r2SCAN+rVV10 predicts that LiNb2O5(OH) in Pmn2_1, #31 has a unit cell volume (Z = 2) of 210.4 Å³.
DFT-PBEsol predicts that Ga2SiO5 in Cmcm, #63 has a unit cell volume (32 atoms) of 322.7 Å³ and a volume per atom of 10.09 Å³.
DFT (r2SCAN) gives K2Mg2Si2O7 in P-31m a unit cell volume of 147.3 Å³ and a number of formula units Z of 1.
hybrid DFT (HSE06) gives lutetium silver vanadium oxide (LuAgV2O7) in C2, #5 a unit cell volume (Z = 2) of 324.5 Å³.
CHGNet 0.3.0 (machine-learned potential) predicts that CdSeO4 in Cmcm has a unit cell volume (Z = 4) of 363.9 Å³ and a volume per atom of 15.16 Å³.
DFT-PBEsol predicts that NiPd7Cu2Ag2 intermetallic in P1, #1 has a unit cell volume of 169.1 Å³ and a number of formula units Z of 1.
PET-OMAD-S (machine-learned potential) predicts that Ca6As2Cl3Br3 in Pmmm, #47 has a unit cell volume (14 atoms) of 385.3 Å³.
DFT-PBEsol predicts that NiCuAl intermetallic in F-43m, #216 has a unit cell volume of 166.0 Å³, a number of formula units Z of 4 and a volume per atom of 13.83 Å³.
r2SCAN+rVV10 predicts that CdC5N4H5Cl3 in P2_1/c, #14 has a unit cell volume (72 atoms) of 896.4 Å³.
DFT (r2SCAN) predicts that LiScIr2 intermetallic in Fm-3m, #225 has a unit cell volume (16 atoms) of 233.0 Å³ and a volume per atom of 14.56 Å³.
rigid-ion Morse (force field) predicts that GeSi3O8 in C2 has a unit cell volume of 347.8 Å³ and a number of formula units Z of 2.
DFT-PBEsol predicts that zirconium tantalum niobium germanide (Zr2TaNbGe2) in Immm, #71 has a unit cell volume of 218.2 Å³, a number of formula units Z of 2 and a volume per atom of 18.19 Å³.